First-principles data

Task: estimate the PBEsol result for Na3LaAs2 (P-3m1, No. 164).
Answer: 193 nm extinction coefficient 1.734